{"formula": "NbS", "sg": "P-6m2", "xc": "vdW-DF-cx", "volume of the conventional unit cell (Z = 1) [Å³]": 30.84, "volume per atom [Å³]": 15.42}
{"formula": "Ta2Al3", "sg": "Cmcm", "xc": "r2SCAN", "volume of the conventional unit cell (20 atoms) [Å³]": 324.9}
{"formula": "PbTi2O6", "sg": "C2/m", "xc": "r2SCAN+U", "volume of the conventional unit cell [Å³]": 217.8, "number of atoms in the cell": 18}
{"formula": "ordered In0.5Ga0.5N", "sg": "P3m1", "xc": "MACE-MPA-0 (machine-learned potential)", "volume of the conventional unit cell (8 atoms) [Å³]": 111.2}
{"formula": "BiSbTe3", "sg": "R3m", "xc": "r2SCAN+rVV10", "volume of the conventional unit cell (hexagonal axes, Z = 3) [Å³]": 511.5, "volume per atom [Å³]": 34.10}
{"formula": "La2AlSb4", "sg": "P-4m2", "xc": "r2SCAN+rVV10", "volume of the conventional unit cell (Z = 1) [Å³]": 205.3}
{"formula": "LaNi3Cu2", "sg": "Cmmm", "xc": "SG4", "volume of the conventional unit cell (12 atoms) [Å³]": 170.0}
{"formula": "BaCu5Ga2", "sg": "Immm", "xc": "r2SCAN", "volume of the conventional unit cell (16 atoms) [Å³]": 274.9, "volume per atom [Å³]": 17.18}
{"formula": "bcc Fe", "sg": "Im-3m", "xc": "r2SCAN+rVV10", "volume of the conventional unit cell (2 atoms) [Å³]": 23.18}
{"formula": "Sr2CuN2", "sg": "I4/mmm", "xc": "optB86b-vdW", "volume of the conventional unit cell (Z = 2) [Å³]": 180.7, "volume per atom [Å³]": 18.07}
{"formula": "K26Si6O25", "sg": "P3", "xc": "r2SCAN", "volume of the conventional unit cell (Z = 1) [Å³]": 1084}
{"formula": "CoTi7(CO3)16", "sg": "P-1", "xc": "HSEsol", "volume of the conventional unit cell (Z = 1) [Å³]": 848.9}
{"formula": "ZnCoTe2", "sg": "P-4m2", "xc": "rVV10", "volume of the conventional unit cell [Å³]": 104.5, "number of atoms in the cell": 4}
{"formula": "CaZnF4", "sg": "I41/a", "xc": "r2SCAN", "volume of the conventional unit cell (24 atoms) [Å³]": 303.6, "volume per atom [Å³]": 12.65}
{"formula": "Ni3IrAs4S4", "sg": "P1", "xc": "OFR2", "volume of the conventional unit cell [Å³]": 184.6, "number of atoms in the cell": 12}
{"formula": "HfOS", "sg": "P2_13", "xc": "r2SCAN", "volume of the conventional unit cell [Å³]": 183.3, "number of atoms in the cell": 12}
{"formula": "Ni6In2N", "sg": "Fm-3m", "xc": "r2SCAN", "volume of the conventional unit cell (Z = 4) [Å³]": 428.7}
{"formula": "Sc3CoC4", "sg": "Immm", "xc": "r2SCAN", "volume of the conventional unit cell [Å³]": 176.5, "number of formula units Z": 2, "volume per atom [Å³]": 11.03}
{"formula": "ordered Nb3Al0.5Ga0.5", "sg": "Pm-3", "xc": "PET-MAD-S 1.6 (machine-learned potential)", "volume of the conventional unit cell (8 atoms) [Å³]": 139.5}
{"formula": "CdCN2", "sg": "R-3m", "xc": "B3LYP", "volume of the conventional unit cell (hexagonal axes) [Å³]": 165.2, "number of atoms in the cell": 12}
{"formula": "LaRhPdGa2", "sg": "P4/nmm", "xc": "r2SCAN+SOC", "volume of the conventional unit cell [Å³]": 191.6, "number of formula units Z": 2}
{"formula": "ZnAl2SiN4", "sg": "Pm", "xc": "PBEsol", "volume of the conventional unit cell (Z = 1) [Å³]": 83.33}
{"formula": "MoNi2Rh", "sg": "Pmmn", "xc": "r2SCAN", "volume of the conventional unit cell (8 atoms) [Å³]": 99.44, "volume per atom [Å³]": 12.43}
{"formula": "AcBiTe", "sg": "P21/m", "xc": "r2SCAN+rVV10", "volume of the conventional unit cell [Å³]": 211.6, "number of formula units Z": 2}